{"compound": "CoMgO3", "space_group": "P-1", "method": "r2SCAN+U", "formation energy [eV per atom]": -1.76}
{"compound": "TaO5N", "space_group": "Cmme", "method": "r2SCAN+rVV10", "formation energy [eV per atom]": -1.53}
{"compound": "Y3Ni2PdAl3", "space_group": "P-62m", "method": "r2SCAN", "formation energy [eV per atom]": -0.67}
{"compound": "Mg3CdO4", "space_group": "P-4m2", "method": "r2SCAN+rVV10", "formation energy [eV per atom]": -2.43}